Crystal; Space group; System; Method; Remark; Result
titanium sesquisulfide (Ti2S3); R-3c, no. 167; -; r2SCAN; metallic, and in good metals electrons carry most of the heat; "B/G ratio 1.68; longitudinal wave speed cL 7.17 km s⁻¹; shear wave velocity 4.13 km s⁻¹; mean sound velocity vm 4.58 km s⁻¹; Debye temperature (ΘD) 522 K; κ_min 1.3 W m-1 K-1"
Sn4AgRh3La2; P-4m2, no. 115; -; r2SCAN; -; "interband ε2 at 3 eV 7.9; interband ε2 at 5 eV 7.0"
BaCo3(P2O7)2; P21/c; at 600 K; r²SCAN+U; -; "intragrain lattice thermal conductivity along a for a grain size of 100 nm 1.5 W m-1 K-1; phonon thermal conductivity in the b direction inside one 100 nm grain 1.2 W m-1 K-1; c-axis lattice thermal conductivity of a single 100 nm grain 1.5 W m-1 K-1"
Na6Cu3Ti2GeO12; P-1; -; r²SCAN+U; the magnetic order is undecided; "largest atom-resolved magnetic moment 0.69 μB; saturation magnetisation μ_0M_s 0.14 T; energy by which FM order is favored over the best competing order 0.0 meV per magnetic atom"
SiCl3F; Pnma, no. 62; -; HSE06; -; "calculated Eg^dir 7.36 eV; calculated fundamental gap including spin–orbit effects 7.32 eV"
ordered AgInSe1.5S0.5; Pm, no. 6; uniaxial [010] strain of +2%, laterally clamped; PBEsol; -; lowest optical-branch frequency at the BZ center (negative for an imaginary mode) 24.63 1/cm
NpTl3I2Br6; C2/m, no. 12; -; r²SCAN+U; -; "calculated Eg^dir 0.38 eV; calculated fundamental gap including spin–orbit effects 0.00 eV"
TiAl3-type InPd3(101) slab; I4/mmm, no. 139; outermost layer a half-occupied layer of Pd, subsurface Pd and In; r2SCAN; -; work function φ 4.53 eV